Calculated properties

1. Li₆MgO₄ (space group R3̄m, #166): r²SCAN volume of the unit cell (hexagonal axes, Z = 3) 268.6 Å³